{"formula": "stannite-type Cu2ZnGeTe4", "case": "substitutional platinum impurity at the copper site (Pt_Cu), 1 out of 10", "xc": "r²SCAN", "substitution energy [eV]": 0.63}
{"formula": "Pr14C14Cl9", "sg": "Pc", "xc": "HSE", "remark": "4f levels left out", "calculated band gap [eV]": 0.00}
{"formula": "VNi7Sb2As2", "sg": "I4/mmm", "xc": "r²SCAN", "formation energy [eV/atom]": -0.19}
{"formula": "Ra2NiNpO6", "sg": "Fm-3m", "xc": "r2SCAN+U", "energy above hull [meV/atom]": 0.0, "density [g/cm³]": 9.38}
{"formula": "Hf-Ni-Zn compound Hf3Ni2Zn3", "sg": "P-62m", "xc": "r²SCAN", "nearest neighbours (Hf–Ni) [Å]": 2.62, "nearest neighbours (Ni–Zn) [Å]": 2.64}
{"formula": "neodymium diantimonide (NdSb2)", "sg": "Cmce", "xc": "r²SCAN", "plasma energy [eV]": 3.9, "root mean square Fermi speed [×10⁶ m/s]": 0.79, "coupling weighted logarithmic mean phonon energy [meV]": 9.9, "coupling weighted root mean square phonon energy [meV]": 11, "lambda times mean square phonon energy [meV²]": 44, "phonon energy below which half of lambda lies [meV]": 11}
{"formula": "SnSTe", "sg": "P63mc", "case": "+2% uniaxial strain along [1-100]", "xc": "LDA", "density of states within about 0.2 eV of the Fermi level [states/eV per atom]": 0.308}
{"formula": "CsKRb2Mg4As4", "sg": "I4mm", "xc": "HSE", "elastic constant C13 [GPa]": 12.87, "elastic constant C33 [GPa]": 25.78, "elastic constant C44 [GPa]": 12.35, "Poisson's ratio (Hill average)": 0.205, "longitudinal speed of sound in a polycrystal [km/s]": 3.603, "transverse speed of sound in a polycrystal [km/s]": 2.195}
{"formula": "zirconium indium nitride Zr3InN", "sg": "Pm-3m", "xc": "MS-B86bl", "volume [Å³/atom]": 18.3}
{"formula": "tin(II) phenylphosphonate (C6H5O3PSn)", "sg": "Cc", "xc": "r2SCAN+rVV10 and r2SCAN", "remark": "signs depend on the cell's orientation", "piezoelectric stress coefficient (e31) [C/m²]": -0.10, "piezoelectric stress coefficient (e32) [C/m²]": 0.03, "piezoelectric stress coefficient (e33) [C/m²]": -0.19, "piezoelectric stress coefficient (e35) [C/m²]": 0.02}
{"formula": "magnesium cadmium zinc oxide Mg2Cd3ZnO6", "sg": "P2/m", "case": "[010] axis strained uniaxially by -1.5%", "xc": "r²SCAN", "longest distance from O to its first shell of neighbours [Å]": 2.541, "mean transverse strain [%]": 0.465}
{"formula": "Sr2Pd4GeSi3", "sg": "P-4m2", "xc": "r²SCAN", "absorption of a small sphere in water (400 to 700 nm) [μm²/μm³]": 39, "absorption of a small sphere in water (700 to 1350 nm) [μm²/μm³]": 3.7}
{"formula": "KV4O10", "sg": "Cmcm", "xc": "revPBE", "remark": "it relaxed far from the starting structure; without LO-TO splitting", "highest zone-center phonon [cm-1]": 1037}
{"formula": "HfSiO4", "sg": "I41/amd", "case": "N on O's site next to N on O's site", "xc": "r²SCAN", "remark": "the host may rearrange around N_O–N_O(+3)", "binding energy (positive if they attract) (N_O(+1) + N_O(+2) → N_O–N_O(+3)) [eV]": 3.52}
{"formula": "Sc-Zr-Pd compound ScZr2Pd", "sg": "I4/mmm", "xc": "r²SCAN", "interband ε2 (0.5 eV)": 71, "interband ε2 (0.75 eV)": 53, "interband ε2 (1 eV)": 38, "interband ε2 (1.25 eV)": 34, "interband ε2 (1.5 eV)": 34, "interband ε2 (2 eV)": 18}
{"formula": "Ti-Rh-Ir-Zn compound TiRhIrZn", "sg": "F-43m", "xc": "r²SCAN", "states at Fermi level with spin-orbit coupling [per eV per atom]": 0.10, "cohesive energy with spin-orbit coupling [eV/atom]": 5.26}